DFT results

Sc2Al (P63/mmc) by optB88-vdW => cell parameter a 4.874 angstrom, c-axis length 6.124 angstrom; vs measured: a = 4.888, c = 6.166 Å (Ni2In type, powder, X-ray diffraction)
orthorhombic AuCs3Ge4 (Pmmn, orthorhombic) by GGA-PBEsol => electron effective mass m* 0.92 m_e
orthorhombic VMgO3 (Cmcm, orthorhombic) by r2SCAN+U (remark: without LO-TO splitting) => ω_max(Γ) 993 1/cm
orthorhombic CuPtNi4 (Cmmm, orthorhombic) by r²SCAN => magnetic moment 0.5 μB per atom